Task: estimate the HSE06 result for Ni3CoFe (100) [I4mm, No. 107] (4.9 Å film) (remark: doubtful: it includes the strain energy of another functional's geometry).
Answer: E_surf 1.87 J m⁻²

Q: What does r²SCAN give for WZr3N6 [Cmc21, No. 36] (at 600 K)?
A: The intragrain lattice thermal conductivity along a for a grain size of 100 nm is 3.0 W m-1 K-1, the intragranular κ_lat along the b axis (grain size 100 nm) is 2.2 W m-1 K-1 and the c-axis κph within one 100 nm crystallite is 3.2 W m-1 K-1.

Task: estimate the HSE06 result for VNaK2I6 [R-3, No. 148].
Answer: calculated band gap 1.79 eV

Q: What does LDA give for a neutral Co-on-Ni antisite defect (Co(Ni)) (site 1 of 4) in Al7Ni4Co3 [Pm, No. 6] (28-atom cell) (remark: doubtful: the result may owe much to the strain of another method's geometry)?
A: The DOS near EF (about ±0.4 eV) is 0.571 states/eV per atom.

Q: What does r²SCAN give for Pt4Rh4Ru [I4/mmm, No. 139]?
A: The ε2^inter(0.5 eV) is 228, the ε2^inter(0.75 eV) is 133, the ε2^inter(1 eV) is 84, the ε2^inter(1.25 eV) is 56, the ε2^inter(1.5 eV) is 42 and the ε2^inter(2 eV) is 30.

Task: estimate the r²SCAN result for SrAg2Rb3F9 [C2/m, No. 12].
Answer: hull distance 54 meV/atom, crystal binding energy relative to isolated atoms 3.73 eV atom⁻¹ and D_calc 4.50 g/cm^3

Task: estimate the r2SCAN with HSE06 band edges result for the O self-interstitial (O(i)) in ZnMgO2 [P3m1, No. 156] (remark: further charges may be stable).
Answer: ZPL of the conduction-band-to-defect transition (initial charge state +1) 2.75 eV, mean phonon energy ħω for electron capture at q = +1 86 meV and FWHM at 300 K of the luminescence from electron capture by a centre of charge +1 0.67 eV

Q: What does r²SCAN give for VSrSeO6 [P-31c, No. 163] (at 300 K)?
A: The κ_lat (a axis) is 5.0 W m-1 K-1, the lattice contribution to the b-axis thermal conductivity is 5.0 W m-1 K-1 and the κL along c is 3.3 W m-1 K-1.

Task: estimate the r2SCAN+rVV10 result for trigonal Sb2Te(0001) on a chalcopyrite CuInTe2(110) substrate (remark: this method failed a lab check: work of separation).
Answer: work of interfacial separation 0.23 J m⁻²

Q: What does r²SCAN give for Na2PbB2O6 [R-3, No. 148]?
A: The O NQCC (absolute value) is 5.10 MHz and the highest nuclear quadrupole resonance frequency of oxygen is 1.35 MHz.

Task: estimate the r²SCAN result for LaNi5As2 [Immm].
Answer: elastic stiffness constant C44 27.9 GPa, elastic stiffness constant C55 67.6 GPa and elastic stiffness constant C66 42.5 GPa

Task: estimate the r²SCAN result for α-magnesium sulphate.
Answer: K/G 1.38, P-wave velocity VP 7.07 km s⁻¹, transverse elastic wave velocity vt 4.29 km s⁻¹, mean sound speed 4.74 km s⁻¹, T_Debye 634 K and κL,min 1.8 W m-1 K-1

Q: What does r²SCAN give for Pd5Pt2Cu [I4/mmm]?
A: The bare conduction-electron plasma energy Ep is 5.76 eV, the lowest principal unscreened plasma frequency is 5.03 eV, the lowest plasmon frequency is 23.64 eV, the plasmonic figure of merit −ε′/ε″ at 633 nm is 1.1, the absorptance averaged over the solar spectrum in the opaque limit is 23 % and the light transmittance τv of a 10 nm layer is 22 %.

Q: What does PBE0 give for an Y–W defect pair (Y(Zr)–W(Hf)) in HfZrO4 (HZO) [Pc, No. 7] (an ordered alloy) (remark: some electrons of W_Hf–Y_Zr(-7) may be the host's own; W_Hf–Y_Zr(-7) may not be converged; some electrons of W_Hf(-6) may be the host's own; W_Hf(-6) may not be converged; the host may rearrange around W_Hf(-6))?
A: The Eb for W(Hf)^{6-} + Y(Zr)^{1-} ⇌ (W(Hf)-Y(Zr))^{7-} (isolated defects minus complex) is -0.37 eV.

Task: estimate the r²SCAN result for AlMnSr2S5 [P1, No. 1].
Answer: manganese 3d occupation number per atom 5.3, manganese 3d band centre (filled states only, valence band top at zero) -2.98 eV, aluminum 3p occupation number per atom 1.7, sulfur 3p occupation number per atom 5.1 and sulfur 3p band centre (filled states only, valence band top at zero) -2.33 eV

Task: estimate the PBEsol result for Cu2PtMg [P4/mmm, No. 123].
Answer: lowest Γ-point phonon frequency excluding acoustic modes (imaginary reported as negative) 149.9 cm⁻¹, basal-plane resistivity due to electron-phonon scattering at 300 K 3.419 uOhm cm, phonon resistivity ρph parallel to c at T = 300 K 6.269 uOhm cm, electron-phonon interaction constant lambda 0.117 and electron MFP at 300 K 35.21 nm